DFT results

1. Mg2Zr (Cmcm): DFT-r2SCAN R at λ = 450 nm 63 %, R at λ = 550 nm 62 %, R at λ = 633 nm 64 %, R at λ = 650 nm 64 %